DFT results

## C31H32BrN3O3 [P1]
r²SCAN+rVV10 results
conduction-band effective mass at 9° from [10−1]: 12 m_e
conduction-band effective mass at 5° from [101]: 26 m_e

## Mo2Ta5, (001) surface slab, about 14 Å thick ({310} on the underlying cubic axes)
HSE06 results
theoretical band gap Eg: 0.0 eV